Simulation summary

Zn2GaF8 (P-1) by r²SCAN+rVV10 → saturation magnetic polarisation J<sub>s</sub> 0.091 T, spin polarization of the density of states at the Fermi level -100 %
La<sub>4</sub>NiCl<sub>5</sub> (Immm, no. 71) by r²SCAN+rVV10 → saturation magnetic polarisation J<sub>s</sub> 0.061 T, spin polarization of the density of states at the Fermi level 33 %